| Formula | Space group | System | Functional | Result | observed |
|---|---|---|---|---|---|
| SeSi | Cmc2₁ | - | G0W0 with spin-orbit coupling | calculated Eg 1.4 eV | - |
| β-cristobalite-type GeO₂ | I4̄2d | - | DFT-LDA | G_Hill 15.06 GPa; Young's modulus (Voigt–Reuss–Hill average) 37.91 GPa; stiffness matrix element C11 56.71 GPa; stiffness matrix element C12 -4.61 GPa; stiffness matrix element C13 23.10 GPa | GeO2 (amorphous): shear modulus = 18 GPa; GeO2 (amorphous, glass): Young's modulus = 43.3 GPa |
| CuO | P4₂/mmc | T/K = 600 | r²SCAN | median MFP of heat-carrying phonons 35 nm; median group velocity vg of the heat carriers 4.2 km s⁻¹; median relaxation time τ of the heat carriers 7.7 ps | - |
| Mo₂RhTe₄ | P1 | - | HSE06+D3 | cell volume per atom 23 Å3/atom | - |